First-principles data

## junction between Al₀.₄₃₇₅Ga₀.₅₆₂₅As₀.₉₃₇₅Sb₀.₀₆₂₅ and Al₀.₂₅Ga₀.₇₅As₀.₆₂₅Sb₀.₃₇₅ grown on InP(001)
HSE06 with spin–orbit coupling results
electron barrier from the first layer into the second: -0.009 eV
hole barrier from the first layer into the second: -0.252 eV
theoretical first layer's gap: 1.246 eV
theoretical second layer's gap: 0.985 eV

## junction between ZnTe0.125Se0.875 and Zn0.8125Hg0.1875Se grown on ZnTe0.125Se0.875(001)
HSE06 with spin–orbit coupling results
electron barrier from the first layer into the second: -0.490 eV
hole barrier from the first layer into the second: 0.0844 eV
theoretical first layer's gap: 2.07 eV
theoretical second layer's gap: 1.67 eV

## Si0.90625Ge0.09375/Si0.75Ge0.25 on Si0.25Ge0.75(001)
HSE06 with spin–orbit coupling results
electron barrier from the first layer into the second: 0.127 eV
hole barrier from the first layer into the second: -0.071 eV
theoretical first layer's gap: 0.648 eV
theoretical second layer's gap: 0.704 eV

## junction between ZnTe₀.₅₆₂₅Se₀.₄₃₇₅ and Mg₀.₉₃₇₅Cd₀.₀₆₂₅Se grown on CdSe(001)
HSE06 with spin–orbit coupling results
electron barrier from the first layer into the second: 0.174 eV
hole barrier from the first layer into the second: 1.33 eV
theoretical first layer's gap: 1.65 eV
theoretical second layer's gap: 3.16 eV

## Hg0.1875Cd0.6875Mg0.125Se/In0.125Al0.125Ga0.75Sb on GaSb(110)
HSE06 with spin–orbit coupling results
remark: this method failed a lab check: barrier for electrons
electron barrier from the first layer into the second: 0.865 eV

## junction between Al₀.₁₂₅Ga₀.₈₇₅As₀.₀₆₂₅Sb₀.₉₃₇₅ and AlSb grown on GaSb(110)
HSE06 with spin–orbit coupling results
electron barrier from the first layer into the second: 0.450 eV
hole barrier from the first layer into the second: 0.345 eV
theoretical first layer's gap: 0.638 eV
theoretical second layer's gap: 1.433 eV

## junction between In₀.₇₅Ga₀.₂₅As₀.₄₃₇₅P₀.₅₆₂₅ and Al₀.₅In₀.₅As grown on InP(001)
HSE06 with spin–orbit coupling results
electron barrier from the first layer into the second: 0.370 eV
hole barrier from the first layer into the second: 0.0602 eV
theoretical first layer's gap: 0.999 eV
theoretical second layer's gap: 1.43 eV

## junction between GaSb and AlSb₀.₅As₀.₅ grown on GaSb(001)
HSE06 with spin–orbit coupling results
electron barrier from the first layer into the second: 0.116 eV
hole barrier from the first layer into the second: 0.614 eV
theoretical first layer's gap: 0.589 eV
theoretical second layer's gap: 1.320 eV

## β-In0.25Ga1.75O3/β-Al0.25In0.5Ga1.25O3 on β-In0.25Ga1.75O3(010)
a dielectric-dependent hybrid with spin–orbit coupling results
electron barrier from the first layer into the second: -0.0398 eV
theoretical first layer's gap: 4.75 eV
theoretical second layer's gap: 4.57 eV

## Si0.9375Sn0.0625/Si0.40625Ge0.59375 on Si0.5Ge0.5(001)
HSE06 with spin–orbit coupling results
electron barrier from the first layer into the second: 0.387 eV
hole barrier from the first layer into the second: -0.291 eV
theoretical first layer's gap: 0.859 eV
theoretical second layer's gap: 0.955 eV

## junction between Ba₀.₅Sr₀.₅Zr₀.₂₅Hf₀.₇₅O₃ and Pb₀.₅Ca₀.₅ZrO₃ grown on Ba₀.₅Sr₀.₅Zr₀.₂₅Hf₀.₇₅O₃(001)
a dielectric-dependent hybrid with spin–orbit coupling results
remark: this method failed a lab check: barrier for electrons
electron barrier from the first layer into the second: -0.210 eV

## junction between Hg₀.₃₁₂₅Zn₀.₆₂₅Cd₀.₀₆₂₅S₀.₆₂₅Se₀.₃₇₅ and Hg₀.₃₁₂₅Zn₀.₆₈₇₅S₀.₉₃₇₅Se₀.₀₆₂₅ grown on Hg₀.₃₁₂₅Zn₀.₆₈₇₅S₀.₉₃₇₅Se₀.₀₆₂₅(110)
HSE06 with spin–orbit coupling results
electron barrier from the first layer into the second: 0.0873 eV
hole barrier from the first layer into the second: 0.278 eV
theoretical first layer's gap: 1.68 eV
theoretical second layer's gap: 2.04 eV

## Ge0.90625Sn0.09375/Ge0.9375Sn0.0625 on Ge0.90625Sn0.09375(001)
HSE06 with spin–orbit coupling results
electron barrier from the first layer into the second: 0.0214 eV
hole barrier from the first layer into the second: 0.0194 eV
theoretical first layer's gap: 0.363 eV
theoretical second layer's gap: 0.404 eV

## junction between AlP₀.₁₈₇₅As₀.₈₁₂₅ and Ga₀.₅₆₂₅In₀.₄₃₇₅P grown on GaAs(001)
HSE06 with spin–orbit coupling results
electron barrier from the first layer into the second: 0.155 eV
hole barrier from the first layer into the second: -0.159 eV
theoretical first layer's gap: 1.959 eV
theoretical second layer's gap: 1.955 eV

## In0.1875Ga0.8125As0.25P0.75/In0.0625Al0.3125Ga0.625P on GaP(001)
HSE06 with spin–orbit coupling results
electron barrier from the first layer into the second: -0.148 eV
hole barrier from the first layer into the second: 0.454 eV
theoretical first layer's gap: 1.860 eV
theoretical second layer's gap: 2.166 eV

## junction between ZnSe₀.₉₃₇₅S₀.₀₆₂₅ and Ge grown on Ge(110)
HSE06 with spin–orbit coupling results
remark: this method failed a lab check: barrier for electrons
electron barrier from the first layer into the second: -0.0350 eV